Computed values

- Ir3Pt (space group #194): PET-MAD-S 1.6 (machine-learned potential) unit-cell volume 116.4 Å³, number of formula units Z 2, volume per atom 14.55 Å³
- Se2W (space group #186): optB88-vdW unit-cell volume 257.6 Å³, number of formula units Z 4, volume per atom 21.47 Å³
- Rb4ICl3 (space group Pm-3m): PBE+D3 unit-cell volume 340.1 Å³, number of formula units Z 1, volume per atom 42.52 Å³
- Bi2NpSe6Tl3 (space group #12): r²SCAN+rVV10 unit-cell volume 713.8 Å³, number of formula units Z 2
- Pt2SnY (space group #194): PBEsol unit-cell volume (Z = 2) 157.8 Å³, volume per atom 19.73 Å³
- Ta (space group Pm-3n): r²SCAN unit-cell volume 148.0 Å³, number of atoms in the cell 8
- TiSi2N4 (space group P21/m): r²SCAN unit-cell volume 160.9 Å³, number of formula units Z 2
- HgSnZn2 (space group #216): PBEsol unit-cell volume (Z = 4) 323.4 Å³
- HfSe (space group P-6m2): PET-OMAD-S (machine-learned potential) unit-cell volume (Z = 1) 37.57 Å³
- FrI4Na3 (space group #65): PET-MAD-S 1.6 (machine-learned potential) unit-cell volume 649.2 Å³, number of atoms in the cell 16
- As3Cd4Cs2Rb2Sb (space group #107): PBEsol unit-cell volume 743.3 Å³, number of atoms in the cell 24, volume per atom 30.97 Å³
- In2Sn (space group #164): r²SCAN unit-cell volume 80.22 Å³, number of formula units Z 1